Simulation summary

With DFT-HSE06, we obtain for a (010)-oriented surface of Pd2BaSe4 [P21/m] (terminated by half a plane of PdSe2 over BaPdSe2, from the bulk band edges) a surface ionization energy of 5.65 eV.

Calculations on Sm2H4S [R-3m] with DFT-r2SCAN yield an electron density-of-states effective mass of 1.8 m₀, a conduction band effective density of states Nc at 300 K of 6e+19 per cm³, an energy offset of the second conduction band from the first of 0.00 eV, a hole mass of 0.16 m₀, a valence-band density-of-states effective mass of 0.25 m₀ and a hole effective density of states (Nv) at 300 K of 3.2e+18 per cm³.

Calculations on Ga2Ir3Ac [P6/mmm] with DFT-r2SCAN yield a density of 14.38 g/cm³, a formation energy with respect to competing phases of -63 meV/atom, a crystal binding energy relative to isolated atoms of 5.83 eV atom⁻¹ and a total density of states (TDOS) at EF of 0.52 per eV per atom.

Calculations on Sc2GeTe4 [C2/m] (at T = 300 K) with r2SCAN+rVV10 yield a force from third-order IFCs as % of that from second-order IFCs at classical thermal displacements of 22, a percentage contribution of four-phonon processes to the scattering of heat-carrying phonons of 13 and a percentage of κ_lat carried by phonon coherences of 14.

Calculations on Ti3Si [Fm-3m] with HSEsol yield a calculated VBM–CBM gap of 0.00 eV.

With DFT-r2SCAN, we obtain for GaY2Si2 [C2/m] a distance between nearest silicon atoms of 2.30 Å, a nearest-neighbour Ga–Si distance of 2.41 Å and a nearest-neighbour Y–Si distance of 2.90 Å.

Calculations on Fe7Pt [Pmmm] (on the lattice of Fe7Ni) with DFT-PBEsol yield a calculated VBM–CBM gap of 0.00 eV.

Calculations on VTi2Si2 [P4/mbm] with DFT-r2SCAN yield a ρ × λ (worst axis) of 25.6 ×10⁻¹⁶ Ω m².

Calculations on electrons in Ga2GeSe [I-42d] with HSE06+SOC yield a thermopower S with 1e+18 carriers/cm³ at 300 K of -164 μV K⁻¹, a thermopower S with 1e+19 carriers/cm³ at 300 K of -50 μV K⁻¹ and a thermopower S with 1e+20 carriers/cm³ at 300 K of -72 μV K⁻¹.

With DFT-r2SCAN, we obtain for AuHf4PN2 [P-6m2] a CIE L* of 80, a CIELAB a* of -2, a CIELAB b* of 13 and a CIELAB chroma C* of 13.

With r2SCAN+rVV10, we obtain for V2NiS6 [C2/m] a g(EF) of 0.19 per eV per atom.

Calculations on SnZnAg6 [Amm2] with DFT-r2SCAN yield a stiffness coefficient c44 of 42.0 GPa, a stiffness coefficient c55 of 37.5 GPa and a stiffness coefficient c66 of 36.7 GPa.